First-principles data

MACE-MPA-0 (machine-learned potential) run on M'-type yttrium orthotantalate finished: cell volume V (Z = 2) = 152.8 Å³
rigid-ion Morse (force field) run on zinc metasilicate ilmenite finished: unit cell volume (hexagonal axes) = 272.1 Å³, number of formula units Z = 6
CHGNet 0.3.0 (machine-learned potential) run on trigonal Ga3P2As [P3m1, No. 156] finished: volume of the unit cell = 129.6 Å³, number of atoms in the cell = 6
r2SCAN+U+rVV10 run on Cs3MoBr6 [P21/c] finished: unit-cell volume = 793.6 Å³, number of atoms in the cell = 20
rev-vdW-DF2 run on trigonal Co3Ni2Pd [P-3m1, No. 164] finished: unit-cell volume (6 atoms) = 68.88 Å³
PET-OMat-S (machine-learned potential) run on orthorhombic BaSr3Ir8Cu2Sb6 [Fmm2, No. 42] finished: volume of the unit cell (80 atoms) = 1728 Å³
r2SCAN+rVV10 run on orthorhombic Ba3CaS4 [Cmmm, No. 65] finished: cell volume = 484.0 Å³, number of formula units Z = 2
DFT-r2SCAN run on cubic Rb3SbS4 [I-43m, No. 217] finished: conventional cell volume = 524.2 Å³, number of atoms in the cell = 16
DFT-PBE run on MoTiN [Pmn21] finished: volume of the unit cell (Z = 2) = 72.87 Å³, volume per atom = 12.15 Å³
DFT-r2SCAN run on rhombohedral CuScS2 [R-3m, No. 166] finished: conventional cell volume (hexagonal axes) = 260.8 Å³, number of atoms in the cell = 12, volume per atom = 21.73 Å³
DFT-PBEsol run on tetragonal Hf2Pb [I4/mcm, No. 140] finished: unit cell volume (12 atoms) = 270.1 Å³
DFT-r2SCAN run on orthorhombic VFePt2 [Pmmn, No. 59] finished: unit cell volume (8 atoms) = 112.5 Å³
DFT-r2SCAN run on TiNb3W3Al [R3] finished: volume of the unit cell (hexagonal axes) = 398.8 Å³, number of formula units Z = 3
DFT-r2SCAN run on tetragonal HfNbSi2SbS [P4/nmm, No. 129] finished: volume of the unit cell = 209.8 Å³, number of formula units Z = 2
r2SCAN+U run on orthorhombic Ca5Co3O8 [F222, No. 22] finished: unit cell volume = 776.3 Å³, number of formula units Z = 4
PET-OMat-S (machine-learned potential) run on orthorhombic InGa2Sb2As [Imm2, No. 44] finished: cell volume V (Z = 2) = 357.3 Å³
DFT-HSE06 run on tetragonal BaSrTe2 [P4/mmm, No. 123] finished: unit cell volume = 163.1 Å³, number of formula units Z = 1
r2SCAN+rVV10 run on 1T-Li2NiO2 finished: unit cell volume = 40.95 Å³, number of atoms in the cell = 5
DFT-PBE run on antifluorite dilithium telluride finished: unit cell volume (12 atoms) = 276.9 Å³
DFT-r2SCAN run on BaZnPb [P63/mmc] finished: volume of the conventional unit cell (Z = 2) = 198.5 Å³
r2SCAN+rVV10 run on RbAc4Sb3S2 [R3m] finished: unit cell volume (hexagonal axes, Z = 3) = 1101 Å³, volume per atom = 36.69 Å³
PET-OMat-S (machine-learned potential) run on tetragonal LuAgS2 [I4_1/amd, No. 141] finished: unit-cell volume (16 atoms) = 342.2 Å³
DFT-r2SCAN run on monoclinic Sc3MgO [Cm, No. 8] finished: unit cell volume = 403.2 Å³, number of formula units Z = 4, volume per atom = 20.16 Å³
PET-OMat-S (machine-learned potential) run on tetragonal Mg2Mn2N [P4/mmm, No. 123] (remark: not the ground state) finished: unit cell volume = 70.87 Å³, number of formula units Z = 1
RPBE run on cubic gold (Au) [Fm-3m, No. 225] finished: conventional cell volume = 75.06 Å³, number of atoms in the cell = 4
DFT-r2SCAN run on rhombohedral chromium diboride (CrB2) [R-3m, No. 166] finished: unit cell volume (hexagonal axes, 9 atoms) = 75.42 Å³, volume per atom = 8.380 Å³
DFT-r2SCAN run on cubic Sc8Tc4Cu3Au [Pm-3m, No. 221] finished: unit cell volume (16 atoms) = 271.7 Å³, volume per atom = 16.98 Å³
revPBE+D3 run on tetragonal Pb2MnO4 [P-42_1c, No. 114] finished: conventional cell volume (56 atoms) = 851.8 Å³
PET-OMat-S (machine-learned potential) run on orthorhombic SiWO5 [Amm2, No. 38] finished: conventional cell volume = 167.3 Å³, number of formula units Z = 2
DFT-r2SCAN run on monoclinic Cu2Ag3 [C2/m, No. 12] finished: cell volume (Z = 4) = 299.4 Å³
DFT-PBE run on rhombohedral ordered InTe0.5S0.5 [R-3m, No. 166] finished: unit cell volume (hexagonal axes, 12 atoms) = 324.4 Å³
DFT-r2SCAN run on trigonal Ga5Al3P8 [P3m1, No. 156] finished: cell volume V = 326.1 Å³, number of formula units Z = 1